| crystal | space group | method | remark | result |
|---|---|---|---|---|
| HfGeSi4N8 | Pm, monoclinic | PBEsol | - | unit cell volume (Z = 1) 163.7 Å³ |
| Rb2PdBrCl2I | Amm2, orthorhombic | HSE06 | - | volume of the conventional unit cell 523.6 Å³; number of formula units Z 2; volume per atom 37.40 Å³ |
| Pt3Ga | Fmmm, orthorhombic | SCAN+rVV10 | - | unit-cell volume 232.3 Å³; number of atoms in the cell 16 |
| ZnIn3PTe3Se | P1, triclinic | r2SCAN | - | cell volume 278.6 Å³; number of formula units Z 1 |
| FeNi | Pm-3m, cubic | PBE | - | cell volume (Z = 1) 23.18 Å³; volume per atom 11.59 Å³ |
| Gd3CdAlS7 | P63, hexagonal | r2SCAN | - | volume of the unit cell 521.5 Å³; number of formula units Z 2 |
| TlGaGe2Te2 | R3m, rhombohedral | PBE+D3(BJ) | - | unit cell volume (hexagonal axes, Z = 3) 531.4 Å³ |
| tin disulfide (SnS2) | I4/mcm, tetragonal | r2SCAN | - | volume of the conventional unit cell (12 atoms) 271.4 Å³; volume per atom 22.61 Å³ |
| TiNb3 | P4/mmm, tetragonal | LDA | - | unit cell volume 67.07 Å³; number of atoms in the cell 4 |
| PaNiAg4 | P2/m, monoclinic | r2SCAN | - | volume of the conventional unit cell (Z = 12) 1260 Å³ |
| TiNbSbO6 | P-1 | r2SCANh | - | cell volume V (Z = 2) 219.8 Å³ |
| PbHg4Se4Te | I-4m2, tetragonal | LDA | - | unit-cell volume 618.9 Å³; number of formula units Z 2 |
| Bi2CoO6 | P42/mnm, tetragonal | r2SCAN+U | - | conventional cell volume 229.3 Å³; number of formula units Z 2 |
| La3Zn | Pm-3m, cubic | SevenNet-l3i5 (machine-learned potential) | - | cell volume 122.9 Å³; number of atoms in the cell 4; volume per atom 30.72 Å³ |
| wurtzite magnesium oxide | - | SevenNet-l3i5 (machine-learned potential) | - | unit cell volume 48.84 Å³; number of atoms in the cell 4; volume per atom 12.21 Å³ |
| Mg5Ga3 | P63/mcm, hexagonal | r2SCAN | - | conventional cell volume 319.2 Å³; number of atoms in the cell 16 |
| BaPbZr2O6 | Pmm2 | PBEsol | - | cell volume V (Z = 1) 144.8 Å³; volume per atom 14.48 Å³ |
| Ta2NbAu6Ga3 | Cmmm, orthorhombic | HSE03 | - | unit cell volume 410.8 Å³; number of formula units Z 2 |
| LiMg3Sc4Pt4 | P-1, triclinic | PET-MAD-S 1.6 (machine-learned potential) | - | unit cell volume 217.8 Å³; number of formula units Z 1; volume per atom 18.15 Å³ |
| Cu2MnSiS4 | I-42m | SevenNet-0 (machine-learned potential) | - | cell volume V 296.3 Å³; number of atoms in the cell 16; volume per atom 18.52 Å³ |
| Hg3Te2S | C2, monoclinic | r2SCAN+rVV10 | - | volume of the conventional unit cell (12 atoms) 347.2 Å³ |
| ScNiGa3 | Pnma | r2SCAN | - | unit cell volume (Z = 4) 317.0 Å³ |
| Hf2CuGe | P4/mmm, tetragonal | r2SCAN | - | volume of the unit cell (4 atoms) 69.05 Å³ |
| gallium phosphide (GaP) | - | PET-OMat-S (machine-learned potential) | - | cell volume V (8 atoms) 167.0 Å³ |
| chalcopyrite AgAlS2 | I-42d | PBEsol | - | unit cell volume 330.8 Å³; number of formula units Z 4 |
| dinickel phosphide (Ni2P) | Fm-3m, cubic | r2SCAN | - | conventional cell volume 140.8 Å³; number of atoms in the cell 12; volume per atom 11.73 Å³ |
| BeCd3TeS3 | Amm2, orthorhombic | PBEsol | doubtful: two programs disagree under PBEsol | unit cell volume 383.0 Å³; number of atoms in the cell 16 |
| TiGeN2O | Cc, monoclinic | OFR2 | - | unit cell volume 306.9 Å³; number of formula units Z 4 |
| Ga2AlBP4 | R3m, rhombohedral | PET-OMat-S (machine-learned potential) | - | volume of the conventional unit cell (hexagonal axes) 443.9 Å³; number of atoms in the cell 24 |
| Sr3CrN4 | Pmn21 | r2SCAN | - | cell volume (Z = 2) 290.4 Å³ |
| Sr2LaFe3O9 | P-3m1 | r2SCAN+U | - | unit cell volume (Z = 1) 174.5 Å³ |
| Fe2TaGa | Fm-3m, cubic | r2SCAN | - | volume of the conventional unit cell 213.0 Å³; number of atoms in the cell 16 |